First-principles data

rhombohedral Ta<sub>3</sub>W(PO<sub>4</sub>)<sub>6</sub> in R3; r2SCAN+U; separation of the two highest valence bands in the VBM spin channel 0.00 eV; ΔE to VB top of opposite spin 2.67 eV
Ag2GeO3 in Cmc21, electrons; r2SCAN + SOC (remark: The undoped crystal's own electrons and holes change the coefficient by 10 μV/K or more up to 10¹⁸ per cm³ at 300 K, up to 10¹⁹ at 600 K and up to 10¹⁹ at 900 K, and the second set's often at heavier doping and lower temperature too. Those values hang on the gap, and on giving electrons and holes the same relaxation time. r2SCAN usually makes a gap too narrow. HSE06 gives these bands a gap of 1.18 eV); (PF/τ)_max (300 K) 2.4 ×10¹⁰ W/(m K² s); (PF/τ)_max (600 K) 6.6 ×10¹⁰ W/(m K² s); (PF/τ)_max (900 K) 12 ×10¹⁰ W/(m K² s)
ScHfTaO6 in P42nm, +4.5% uniaxial strain along [100]; DFT (PBEsol); average volume per atom 12 Å3/atom
orthorhombic C<sub>14</sub>H<sub>8</sub>N<sub>6</sub>O<sub>4</sub>Pb in P2<sub>1</sub>2<sub>1</sub>2; r2SCAN+rVV10; stiffness matrix element C<sub>44</sub> 2.1 GPa; stiffness matrix element C<sub>55</sub> 5.8 GPa; stiffness matrix element C<sub>66</sub> 31.7 GPa
Si5As3H3 in P63; r2SCAN meta-GGA; net magnetic moment μ 0.0 Bohr magnetons per atom
monoclinic ScSbS<sub>3</sub> in P2<sub>1</sub>/m; r2SCAN meta-GGA; shear modulus 15 GPa; elastic modulus 37 GPa
monoclinic La<sub>2</sub>Ni<sub>2</sub>Ga in C2/c; r2SCAN meta-GGA; interband ε<sub>2</sub> at 3 eV 15; interband ε<sub>2</sub> at 5 eV 7.1
tetragonal BiNbO<sub>4</sub> in I4<sub>1</sub>/a; r2SCAN meta-GGA; electron eff. mass (ab plane) 0.84 m₀; conduction-band effective mass along c 10 m₀
tetragonal Sr<sub>2</sub>MgIn<sub>4</sub>Ga<sub>3</sub> in P-4m2; r2SCAN meta-GGA (remark: metallic, and in good metals electrons carry most of the heat); bulk-to-shear modulus ratio 2.02; longitudinal wave velocity 3.66 km s⁻¹; shear wave velocity 2.00 km s⁻¹; mean acoustic wave velocity 2.23 km s⁻¹; Debye temperature T<sub>D</sub> 226 K; minimum lattice thermal conductivity κ<sub>min</sub> 0.49 W m⁻¹ K⁻¹
tetragonal BaSrCu<sub>2</sub>Se<sub>2</sub>F<sub>2</sub> in P4mm; r2SCAN meta-GGA; E_above_hull 6 meV per atom; E<sub>coh</sub> per atom 4.55 eV per atom; volumetric mass density 5.90 g/cc
marcasite FeTe<sub>2</sub>, calculated at 300 K; r2SCAN meta-GGA; 50% thermal conductivity accumulation frequency 72 cm-1; 90% thermal conductivity accumulation frequency 141 cm-1
monoclinic Ag<sub>2</sub>Ga<sub>2</sub>Se<sub>3</sub>S in C2, N substituting for Se, Wyckoff position 4c at (0.24, 0.24, 0.27), growth conditions giving the defect its lowest formation energy; r2SCAN with HSE06 band edges; formation energy at the VBM for charge state 0 3.33 eV; formation energy at the VBM for charge state -1 3.35 eV
orthorhombic Ru<sub>2</sub>Ge<sub>3</sub>, calculated at 600 K; r2SCAN meta-GGA; heat-carrier mean free path (median) 10 nm; median v<sub>g</sub> (heat carriers) 2.9 km s⁻¹; median phonon lifetime (heat-carrying modes) 3.2 ps
clinopyroxene MgGeO<sub>3</sub>; r2SCAN meta-GGA; net magnetic moment μ 0.0 Bohr magnetons per atom
monoclinic CaNb<sub>2</sub>O<sub>6</sub> in C2/m; r2SCAN meta-GGA; root mean square displacement (RMSD) of O along the crystallographic a axis at 298 K 0.091 Å; √⟨u_b²⟩ of O at 298 K 0.093 Å; rms vibrational amplitude of oxygen in the c direction at 298 K 0.093 Å
trigonal ordered Mg<sub>0.5</sub>Hg<sub>0.5</sub>Te in P3m1, at p = 1 GPa; HSE06 hybrid DFT; calculated band gap 1.1 eV
orthorhombic ordered AlP<sub>0.5</sub>Sb<sub>0.5</sub> in Pmc2<sub>1</sub>, at p = 2 GPa; GLLB-SC; calculated band gap 1.7 eV
Ca3RhZn2 in Pnma; r2SCAN meta-GGA; average net Bader charge per Ca atom 1.30 e; average net Bader charge per Rh atom -1.69 e; average net Bader charge per Zn atom -1.11 e
monoclinic In<sub>2</sub>S<sub>3</sub> in C2/m; r2SCAN+rVV10; average net Bader charge per In atom 1.34 e; average net Bader charge per S atom -0.89 e
orthorhombic ZrNb<sub>2</sub>Pd<sub>3</sub>Zn<sub>6</sub> in Imm2; PET-MAD-S 1.6 (machine-learned potential); lowest zone-centre optic mode frequency (negative when imaginary) 34.26 cm-1
La2ZnGe3 in Fmmm; r2SCAN meta-GGA; lightness (L*) 74; CIE 1976 a* coordinate 2; CIELAB b* 5; C* 5
orthorhombic ordered Hf<sub>0.25</sub>Ti<sub>0.75</sub>O<sub>2</sub> in C222; r2SCAN meta-GGA; lowest zone-centre optic mode frequency (negative when imaginary) 76.43 cm-1; lattice thermal conductivity at 300 K, averaged over x, y and z 4.230 W m⁻¹ K⁻¹; lattice thermal conductivity (κ<sub>xx</sub> + κ<sub>yy</sub> + κ<sub>zz</sub>)/3 at 300 K with one isotope per element 4.234 W m⁻¹ K⁻¹
hexagonal K<sub>6</sub>MgO<sub>4</sub> in P6<sub>3</sub>mc; r2SCAN+rVV10; shear modulus 21 GPa; elastic modulus 54 GPa
Heusler Co<sub>2</sub>MnSi, dilute solid solution of germanium; r2SCAN meta-GGA (remark: it replaces Si); dissolution enthalpy under solute-saturated conditions 0.04 eV; volume difference relative to the pure host 2.4 Å³ per solute atom
příbramite (CuSbSe2) in Pnma; r2SCAN+rVV10; mean Bader atomic volume of copper 14.5 Å^3; mean Bader atomic volume of antimony 24.3 Å^3; mean Bader atomic volume of selenium 27.6 Å^3
orthorhombic FeSn<sub>2</sub>TaO<sub>8</sub> in Immm; DFT (PBEsol) (remark: not the ground state); Θ<sub>D</sub> (elastic) 516.5 K
trigonal TiRuV<sub>2</sub>N<sub>4</sub> in P3m1; DFT (PBEsol); density of states N(E) averaged over approximately E<sub>F</sub> ± 0.2 eV 0.499 states/eV per atom
ScZn2Si in P4/mmm; r2SCAN meta-GGA; C<sub>abs</sub>/V of a small sphere in water (400–700 nm) 12 μm²/μm³; C<sub>abs</sub>/V of a small sphere in water (700–1350 nm) 5.1 μm²/μm³
zinc-blende Si<sub>0.5</sub>Ge<sub>0.5</sub>, biaxially strained by +1.2% in the (110) plane; Tersoff (force field); lowest zone-centre optic mode frequency (negative when imaginary) 432.6 cm-1
cubic Sc<sub>6</sub>In<sub>2</sub>O in Fm-3m; PET-OMAD-S (machine-learned potential) (remark: without LO-TO splitting); maximum zone-center phonon frequency (no LO-TO splitting) 410 cm-1
amorphous Si5Se95; r2SCAN+rVV10 (remark: a learned potential made the glass; its conductivities tend to be high); minimum thermal conductivity κ<sub>min</sub> at 300 K from the Cahill model 0.23 W m⁻¹ K⁻¹; Cahill-Pohl lower limit to the thermal conductivity at high T 0.23 W m⁻¹ K⁻¹; longitudinal wave velocity 1.97 km s⁻¹; transverse speed of sound 1.04 km s⁻¹
rhombohedral Co<sub>3</sub>AuSi<sub>6</sub> in R-3m; r2SCAN meta-GGA; Re(ε) at 633 nm 2.0; imaginary part of the relative permittivity at 633 nm 11